Formula & Symmetry & Method & Result \\
\hline
RuPrBa$_{2}$O$_{6}$ & C2/m & DFT (r2SCAN) & mean atoms-in-molecules (AIM) charge on Ba 1.58 e; mean atoms-in-molecules (AIM) charge on Pr 2.15 e; mean atoms-in-molecules (AIM) charge on Ru 2.15 e; mean atoms-in-molecules (AIM) charge on O -1.24 e \\
Fe$_{2}$IrRh$_{6}$ & C2/m, no. 12 & DFT (r2SCAN) & mean atoms-in-molecules (AIM) charge on Fe 0.67 e; mean atoms-in-molecules (AIM) charge on Rh -0.20 e; mean atoms-in-molecules (AIM) charge on Ir -0.16 e \\
GaRh$_{6}$Zn$_{5}$ & Cmmm, no. 65 & DFT (r2SCAN) & mean atoms-in-molecules (AIM) charge on Rh -0.50 e; mean atoms-in-molecules (AIM) charge on Zn 0.47 e; mean atoms-in-molecules (AIM) charge on Ga 0.64 e \\
AuGa$_{3}$Pd$_{4}$Sr$_{2}$ & P$\bar{4}$m2, no. 115 & DFT (r2SCAN) & mean atoms-in-molecules (AIM) charge on Sr 1.43 e; mean atoms-in-molecules (AIM) charge on Pd -0.75 e; mean atoms-in-molecules (AIM) charge on Au -0.62 e; mean atoms-in-molecules (AIM) charge on Ga 0.24 e \\
FeIrRuW & Pmmm, no. 47 & DFT (r2SCAN) & mean atoms-in-molecules (AIM) charge on W 0.96 e; mean atoms-in-molecules (AIM) charge on Fe 0.43 e; mean atoms-in-molecules (AIM) charge on Ru -0.37 e; mean atoms-in-molecules (AIM) charge on Ir -1.01 e \\
C7H7AsO4 & P21/c & r2SCAN+rVV10 & mean atoms-in-molecules (AIM) charge on C 0.16 e; mean atoms-in-molecules (AIM) charge on H 0.32 e; mean atoms-in-molecules (AIM) charge on As 1.52 e; mean atoms-in-molecules (AIM) charge on O -1.23 e \\
C$_{10}$H$_{16}$B$_{2}$N$_{2}$O$_{2}$ & C2/c, no. 15 & r2SCAN+rVV10 & mean atoms-in-molecules (AIM) charge on C 0.23 e; mean atoms-in-molecules (AIM) charge on H 0.03 e; mean atoms-in-molecules (AIM) charge on B 1.51 e; mean atoms-in-molecules (AIM) charge on O -1.39 e; mean atoms-in-molecules (AIM) charge on N -1.55 e \\
Ni$_{8}$Rh & I4/mmm, no. 139 & DFT (r2SCAN) & mean atoms-in-molecules (AIM) charge on Ni 0.04 e; mean atoms-in-molecules (AIM) charge on Rh -0.31 e \\